| formula | space group | method | result | lab value |
|---|---|---|---|---|
| tetragonal Ir5VNb4 | P4/mmm, No. 123 | DFT (r2SCAN) | energy above the ground-state hull 8 meV atom⁻¹; E_coh per atom 7.19 eV atom⁻¹; N(EF) 0.72 per eV per atom; bare Sommerfeld coefficient 17.0 mJ/(mol K²); theoretical density 14.91 g/cc; SOC-corrected formation energy -0.588 eV atom⁻¹ | - |
| orthorhombic AuFe2Zr6 | Immm, No. 71 | DFT (r2SCAN) | energy above the ground-state hull 122 meV atom⁻¹; E_coh per atom 5.32 eV atom⁻¹; N(EF) 0.81 per eV per atom; bare Sommerfeld coefficient 17.19 mJ/(mol K²); theoretical density 7.95 g/cc; SOC-corrected formation energy -0.124 eV atom⁻¹ | - |
| La2CuTe4 | P21 | r²SCAN+rVV10 | energy above the ground-state hull 39 meV atom⁻¹; E_coh per atom 4.60 eV atom⁻¹; N(EF) 0.07 per eV per atom; bare Sommerfeld coefficient 1.19 mJ/(mol K²); theoretical density 6.69 g/cc; SOC-corrected formation energy -1.362 eV atom⁻¹ | Cu0.5LaTe2 (alloy, orthorhombic, Pbcm): density 6.84 g/cm³ (X-ray density) |
| triclinic Au5Pd4Sc | P-1, No. 2 | DFT (r2SCAN) | energy above the ground-state hull 15 meV atom⁻¹; E_coh per atom 4.16 eV atom⁻¹; N(EF) 0.30 per eV per atom; bare Sommerfeld coefficient 7.1 mJ/(mol K²); theoretical density 14.62 g/cc; SOC-corrected formation energy -0.416 eV atom⁻¹ | - |
| Ta2WFe | Fm-3m | DFT (r2SCAN) | energy above the ground-state hull 87 meV atom⁻¹; E_coh per atom 7.15 eV atom⁻¹; N(EF) 0.58 per eV per atom; bare Sommerfeld coefficient 5.44 mJ/(mol K²); theoretical density 15.96 g/cc; SOC-corrected formation energy -0.009 eV atom⁻¹ | - |
| NaW2O2Cl6 | Imm2 | r²SCAN+U+rVV10 | energy above the ground-state hull 17 meV atom⁻¹; N(EF) 0.07 per eV per atom; bare Sommerfeld coefficient 1.9 mJ/(mol K²); theoretical density 4.53 g/cc; D(EF) with spin-orbit interaction 0.08 per eV per atom | - |
| orthorhombic Au3PtBa2 | Pmm2, No. 25 | DFT (r2SCAN) | energy above the ground-state hull 40 meV atom⁻¹; E_coh per atom 4.13 eV atom⁻¹; N(EF) 0.33 per eV per atom; bare Sommerfeld coefficient 4.62 mJ/(mol K²); theoretical density 10.55 g/cc; SOC-corrected formation energy -0.764 eV atom⁻¹ | - |
| orthorhombic Bi4Ca3 | Cmcm, No. 63 | r²SCAN+rVV10 | energy above the ground-state hull 48 meV atom⁻¹; E_coh per atom 3.17 eV atom⁻¹; N(EF) 0.38 per eV per atom; bare Sommerfeld coefficient 6.23 mJ/(mol K²); theoretical density 7.11 g/cc; SOC-corrected formation energy -0.756 eV atom⁻¹ | - |
| tetragonal Ga6CuLa | P4/mmm, No. 123 | DFT (r2SCAN) | energy above the ground-state hull 0.0 meV atom⁻¹; E_coh per atom 3.54 eV atom⁻¹; N(EF) 0.19 per eV per atom; bare Sommerfeld coefficient 3.60 mJ/(mol K²); theoretical density 6.96 g/cc | - |
| monoclinic NiNbZrP | P2_1/m, No. 11 | DFT (r2SCAN) | energy above the ground-state hull 58 meV atom⁻¹; E_coh per atom 5.96 eV atom⁻¹; N(EF) 0.68 per eV per atom; bare Sommerfeld coefficient 6.44 mJ/(mol K²); theoretical density 7.32 g/cc | - |
| hexagonal VTaGeC | P-6m2, No. 187 | DFT (r2SCAN) | energy above the ground-state hull 30 meV atom⁻¹; E_coh per atom 6.54 eV atom⁻¹; N(EF) 0.39 per eV per atom; bare Sommerfeld coefficient 3.68 mJ/(mol K²); theoretical density 10.11 g/cc; SOC-corrected formation energy -0.514 eV atom⁻¹ | - |
| V3Zn2 | I4/mmm | DFT (r2SCAN) | energy above the ground-state hull 0.0 meV atom⁻¹; E_coh per atom 3.48 eV atom⁻¹; N(EF) 0.64 per eV per atom; bare Sommerfeld coefficient 7.55 mJ/(mol K²); theoretical density 6.87 g/cc | - |